r2SCAN meta-GGA predicts that Zn9GaAl2 in P4/mmm has a states at the Fermi level per eV per atom of its element (Zn 3d) of 0.011, a states at the Fermi level per eV per atom of its element (Ga 4s) of 0.078, a states at the Fermi level per eV per atom of its element (Ga 4p) of 0.38 and a states at the Fermi level per eV per atom of its element (Al 3p) of 0.38. r2SCAN meta-GGA predicts that LaPd8Sr3 in R3m, no. 160 has a nearest neighbours (Pd–Pd) of 2.76 Å, a nearest neighbours (Sr–Pd) of 3.21 Å and a nearest neighbours (La–Pd) of 3.23 Å.